Compound & Symmetry & Method & Result \\
\hline
C$_{12}$H$_{24}$B$_2$F$_8$GdNa$_5$O$_{21}$ & R32 & r2SCAN+rVV10 & size of the B NMR quadrupolar coupling C$_Q$ 0.184 MHz; frequency of the uppermost B NQR line 0.092 MHz \\
C$_8$H$_{20}$BiCuI$_5$N & P-1 & r2SCAN+rVV10 & size of the Bi NMR quadrupolar coupling C$_Q$ 163 MHz; frequency of the uppermost Bi NQR line 26.7 MHz; V$_{zz}$(Cu) -1.47 ×10²¹ V/m²; Cu-site field-gradient asymmetry parameter 0.58; size of the Cu NMR quadrupolar coupling C$_Q$ 7.81 MHz; frequency of the uppermost Cu NQR line 4.12 MHz \\
Ba2RuOF6 & Cc & r²SCAN & size of the O NMR quadrupolar coupling C$_Q$ 2.59 MHz; frequency of the uppermost O NQR line 0.776 MHz \\
LiBaYO$_3$ & Cmcm & r²SCAN & size of the Ba NMR quadrupolar coupling C$_Q$ 38.8 MHz; frequency of the uppermost Ba NQR line 20.4 MHz; V$_{zz}$(Y) 6.48 ×10²¹ V/m²; Y-site field-gradient asymmetry parameter 0.27 \\